non-crystalline Hf16.67Si16.67O66.67 (at.%), F substituting for O, averaged over sites by hybrid DFT (HSE06) (remark: this method failed its lab check; a learned potential made the glass) -> Anderson effective correlation energy U for the 0 charge state -0.60 eV
non-crystalline Zr16.67Si16.67O66.67 (at.%), Cu in an interstitial position, averaged over sites by hybrid DFT (HSE06) (remark: this method failed its lab check; a learned potential made the glass) -> Anderson effective correlation energy U for the +1 charge state 3.12 eV, Anderson effective correlation energy U for the 0 charge state -0.22 eV
non-crystalline Zn20Sn20O60 (at.%), Cu in an interstitial position, averaged over sites by hybrid DFT (HSE06) (remark: this method failed its lab check; a learned potential made the glass) -> Anderson effective correlation energy U for the +2 charge state 2.00 eV
non-crystalline Hf18.18Si18.18N18.18O45.45 (at.%), Ni substituting for Si, averaged over sites by hybrid DFT (HSE06) (remark: this method failed its lab check in oxides; a learned potential made the glass) -> Anderson effective correlation energy U for the -2 charge state 2.06 eV
non-crystalline Nb28.57O71.43 (at.%), C substituting for O, averaged over sites by hybrid DFT (HSE06) (remark: this method failed its lab check; a learned potential made the glass; only 1 of 6 sites gave a value) -> Anderson effective correlation energy U for the 0 charge state 0.91 eV, Anderson effective correlation energy U for the -1 charge state -0.40 eV
non-crystalline La18.18Hf18.18O63.64 (at.%), Pb substituting for Hf, averaged over sites by hybrid DFT (HSE06) (remark: this method failed its lab check; a learned potential made the glass) -> Anderson effective correlation energy U for the -1 charge state -1.13 eV
non-crystalline Y40O60 (at.%), H substituting for O, averaged over sites by hybrid DFT (HSE06) (remark: this method failed its lab check; a learned potential made the glass) -> Anderson effective correlation energy U for the 0 charge state 0.20 eV
non-crystalline Al50N50 (at.%), H substituting for N, averaged over sites by hybrid DFT (HSE06) (remark: this method failed its lab check in oxides; a learned potential made the glass) -> Anderson effective correlation energy U for the +1 charge state -0.38 eV
amorphous CaMgSi2O6, Fe on Mg's site, mean over sites by hybrid DFT (HSE06) (remark: this method failed its lab check; a learned potential made the glass; HSE06 spreads holes too much in silica) -> Anderson effective correlation energy U for the 0 charge state 2.95 eV